Computed values

According to SCAN, tetragonal Ge2SSe [I4_1/amd, no. 141] has a unit cell volume of 334.4 Å³ and a number of formula units Z of 4.

At the GGA-PBE level, Cu2ScGaO4 [P-3m1] shows a unit cell volume (8 atoms) of 97.56 Å³.

At the r²SCAN level, orthorhombic Mo2Nb3Si2V [Pmm2, no. 25] shows a volume of the conventional unit cell (Z = 1) of 122.0 Å³.

At the r2SCAN+rVV10 level, Ba2PCl [Pnma] shows a cell volume (16 atoms) of 546.2 Å³.

According to r²SCAN, ThCr2Si2-type Co2PrSi2 [I4/mmm, no. 139] has a unit-cell volume of 157.2 Å³ and a number of atoms in the cell of 10.

According to DFT-LDA, tetragonal O4SiV [I4_1md, no. 109] has a volume of the unit cell (24 atoms) of 205.3 Å³.

According to PET-MAD-S 1.6 (machine-learned potential), tetragonal AsMgNa [P4/nmm, no. 129] has a unit cell volume (6 atoms) of 136.3 Å³.

At the Stillinger-Weber (force field) level, trigonal Hg3SeTe5Zn3 [P3m1, no. 156] shows a volume of the unit cell (Z = 1) of 358.2 Å³.